Simulation summary

When potassium hexachlororuthenate(IV) in P-3m1, trigonal is calculated with DFT-PBEsol, the unit cell volume (9 atoms) is 227.0 Å³ and the volume per atom is 25.22 Å³.